Computed values

Ta2BSe2 [R-3m] | r2SCAN+rVV10 | mass density: 10.13 g/cm^3 | energy relative to competing phases: 139 meV atom⁻¹ | cohesive energy: 6.46 eV per atom | DOS at the Fermi level: 0.46 per eV per atom
Mn2Os [Cmcm] | r2SCAN | mass density: 12.35 g/cm^3 | cohesive energy: 4.93 eV per atom | DOS at the Fermi level: 0.721 per eV per atom
Mn₂ScMoO₆ [R3] | r2SCAN | mass density: 5.09 g/cm^3 | cohesive energy: 5.76 eV per atom
Sc₃WC₄ [Immm] | r2SCAN | mass density: 6.39 g/cm^3 | cohesive energy: 6.77 eV per atom | DOS at the Fermi level: 0.44 per eV per atom
AgCdSb₂O₇ [Imma] | r2SCAN | mass density: 6.97 g/cm^3 | energy relative to competing phases: 23 meV atom⁻¹ | cohesive energy: 3.90 eV per atom
MnWCl7 [P42/mmc] | r2SCAN+rVV10 | mass density: 3.25 g/cm^3 | energy relative to competing phases: 47 meV atom⁻¹ | cohesive energy: 3.59 eV per atom
platinum dioxide (PtO₂) [Cmmm], NSP calculation | r2SCAN+rVV10 | mass density: 10.05 g/cm^3 | cohesive energy: 4.41 eV per atom | DOS at the Fermi level: 0.586 per eV per atom [observed: PtO2 (P-3m1): density 10.2 g/cm³]
Na₂₁Ba₅B₂₄ [P4/mmm] | r2SCAN | mass density: 2.05 g/cm^3 | energy relative to competing phases: 23 meV atom⁻¹ | cohesive energy: 3.89 eV per atom | DOS at the Fermi level: 0.22 per eV per atom